orthorhombic Rh2 Si1 Y1 in Cmcm, no. 63 was studied in r²SCAN, where its 44 component of the elastic stiffness tensor in Voigt notation equals 49.2 GPa, its 55 component of the elastic stiffness tensor in Voigt notation equals 92.3 GPa and its 66 component of the elastic stiffness tensor in Voigt notation equals 41.5 GPa.
Within r²SCAN+rVV10, rhombohedral Co3 Cu3 Ni2 in R3m, no. 160 (remark: doubtful: it includes the strain energy of another functional's geometry) is found to have a formation energy per atom of 0.1 eV atom⁻¹.
Within HSE06+BSE, trigonal cadmium hexafluorozirconate in P-31c, no. 163 is found to have a binding energy Eb of the lowest-energy direct exciton of 2.067 eV, a lowest bright exciton energy of 6.133 eV and an index of refraction at 589 nm (excitons included) of 1.572.
orthorhombic Ge1 O1 Pt1 Sc4 in Cmcm, no. 63 was studied in r²SCAN, where its intensity reflection coefficient at 450 nm equals 42 %, its intensity reflection coefficient at 550 nm equals 47 %, its intensity reflection coefficient at 633 nm equals 47 % and its intensity reflection coefficient at 650 nm equals 47 %.
tetragonal Ge1 Li1 Zr1 in P4/nmm, no. 129 was studied in r²SCAN+D4, where its mass per unit volume equals 5.41 g/cm3, its signed distance to the hull of all other phases (positive above) equals 10 meV atom⁻¹ and its density of states at the Fermi level equals 0.48 per eV per atom.
tetragonal Bi2 Cu1 La1 in P4/nmm, no. 129 was studied in r²SCAN+rVV10, where its mean interband ε″ (800–2500 nm) equals 16.
CaSc2S4 in Pnma (at 600 K) was studied in r²SCAN, where its median MFP of heat-carrying phonons equals 6.3 nm, its median group speed of heat-conducting phonon modes equals 3.2 km/s and its thermal-conductivity-weighted median phonon lifetime equals 1.9 ps.
monoclinic Li1 Rb1 Se3 Zr1 in P21/m, no. 11 was studied in r²SCAN+rVV10 shifted to the HSE06 gap, where its calculated offset of the absorption onset above the band gap equals 0.23 eV and its limiting efficiency of a 0.5-micrometre-thick solar cell based on the direct absorption spectrum equals 21.3 %.
monoclinic Ba1 Ce2 Rb3 S6 in C2/m, no. 12 was studied in r²SCAN+rVV10, where its Bader volume averaged over Rb sites equals 28.8 Å^3, its Bader volume averaged over Ba sites equals 26.9 Å^3, its Bader volume averaged over Ce sites equals 19.8 Å^3 and its Bader volume averaged over S sites equals 35.3 Å^3.
hexagonal Ga2 Mg6 Pt1 in P-62m, no. 189 was studied in r²SCAN, where its density of states at the Fermi level equals 0.35 per eV per atom.
triclinic Ca2P2O7·2H2O in P-1, no. 2 (T/K = 300) was studied in r²SCAN, where its force from third-order IFCs as % of that from second-order IFCs at classical thermal displacements equals 15.
Sr3Pd3Zn8 in Immm was studied in r²SCAN, where its lightness (L*) equals 84, its a* equals -1, its colour coordinate b* equals 6 and its C*ab equals 6.
The (001) surface of tetragonal Nb5 Ni4 P4 in I4/m, no. 87 (Nb5 Ni4 P4 termination above Nb5 Ni4 P4) was studied in r²SCAN, where its surface energy σ equals 2.5 J/m².
Within r²SCAN+rVV10 with HSE06 band edges, interstitial H in orthorhombic magnesium tellurite molybdate in P21212, no. 18 is found to have an emission FWHM at 300 K for hole capture in charge state 0 of 0.71 eV.
Experimentally, CaTaO2N (Pnma) has an optical gap of 2.4 eV (powder, diffuse reflectance onset). orthorhombic calcium tantalum oxynitride in Pmc21, no. 26 (geometry: r2SCAN) was studied in G₀W₀@r²SCAN, plus r²SCAN's shift by spin-orbit coupling, where its calculated Eg^dir equals 2.93 eV.
Within HISS, rhombohedral ordered Mg0.5Zn0.5SnO3 in R3, no. 146 is found to have a calculated direct gap Eg,dir of 5.263 eV and a harmonic mean of the directional hole effective masses of 2.243 m0.
rhombohedral Ge1 S3 Sb1 in R-3, no. 148 was studied in r²SCAN+D3(BJ), where its lowest q = 0 optical phonon frequency ν_opt (minus sign if imaginary) equals -31.18 cm⁻¹.
Within HSE06, tetragonal Al1 Cu2 Ni2 in I4/mmm, no. 139 ((001) in-plane biaxial strain of +1%) (remark: doubtful: it relaxed to a cell whose proportions differ from the given one's by over 8%) is found to have a calculated electronic band gap of 0.0 eV.
hexagonal In2 O7 Zn4 in P63/mmc, no. 194 was studied in r²SCAN, where its formation energy per atom equals -1.6 eV atom⁻¹.
monoclinic Cs2 F4 O2 Pu1 in C2/m, no. 12 was studied in r²SCAN, where its saturation magnetization equals 0.13 T.
cubic lithium aluminum nitride in Ia-3, no. 206 was studied in r²SCAN (remark: without LO-TO splitting), where its highest optical phonon frequency at Γ equals 838 cm⁻¹.
In the lab, Ge2Sb2Te5 (P-3m1) shows an optical gap of 0.5 eV (hexagonal). Within r²SCAN+SOC, hexagonal GST225 in P-3m1, no. 164 is found to have a SOC-corrected r2SCAN band gap of 0.00 eV.
Within PBEsol, tetragonal Ag2 Be1 Pb1 Se4 in I-4, no. 82 is found to have an atomic volume of 25 Å^3/atom.
trigonal O1 Ti3 in P-31c, no. 163 (T/K = 600) was studied in r²SCAN (remark: metallic, and in good metals electrons carry most of the heat; by PBEsol, their part is 5.8 W/(m K) at 300 K; the lattice part leaves out scattering by electrons, so may be too high), where its phononic part of the thermal conductivity equals 8.5 W/m-K, its kL (no isotope scattering) equals 8.7 W/m-K, its κph with boundary scattering for 100 nm grains equals 6.6 W/m-K, its phonon thermal diffusivity Dph equals 2.9 mm²/s, its CV per unit volume equals 2.93 MJ/(m³ K) and its Cv-weighted anharmonic phonon linewidth as % of frequency equals 1.5.
Within r²SCAN+SOC, cubic antiperovskite Ca3SiO (remark: The undoped crystal's own electrons and holes change the coefficient by 10 μV/K or more up to 10¹⁸ per cm³ at 300 K, up to 10¹⁹ at 600 K and up to 10¹⁹ at 900 K, and the second set's often at heavier doping and lower temperature too. Those values hang on the gap, and on giving electrons and holes the same relaxation time. r2SCAN usually makes a gap too narrow. HSE06 gives these bands a gap of 0.46 eV) is found to have a Seebeck coefficient S of the undoped material at 300 K of -45 uV/K, a Seebeck coefficient S of the undoped material at 600 K of 22 uV/K and a Seebeck coefficient S of the undoped material at 900 K of 44 uV/K.
Cmcm YGe3(001) on P63/mmc AuSn(10-10) was studied in r²SCAN+rVV10, where its work of separation equals 1.39 J/m², its shortest interatomic distance across the interface equals 2.52 Å and its contact potential difference Φ(YGe3) − Φ(AuSn) equals -0.407 eV.
MnFe3 in Pmm2 was studied in r²SCAN, where its atomic volume equals 13 Å^3/atom.
Within r²SCAN, the (01-12) surface of rhombohedral Bi6 O12 V1 in R-3, no. 148 (O termination above Bi and O) is found to have an outward relaxation of surface O atoms relative to the slab center of -0.12 Å.
Within HSE06, a Schottky pair in rock-salt calcium monosulfide (remark: not checked against measurements) is found to have a formation energy E_f with isolated, fully charged constituents of 5.33 eV.
Within HSE06, tetragonal Pd7 Se2 Sn1 in I4/mmm, no. 139 is found to have a calculated electronic band gap of 0.0 eV.
Within WC, trigonal ordered Hg0.75Zn0.25Se0.5Te0.5 in P3m1, no. 156 is found to have a bulk modulus B of 48 GPa.
Within r²SCAN+rVV10, F-43m CdSe(111)A on R-3m Sb2Te3(0001) is found to have a work of separation of 0.36 J/m², a shortest interatomic distance across the interface of 3.20 Å and an interface dipole potential of 0.42 eV.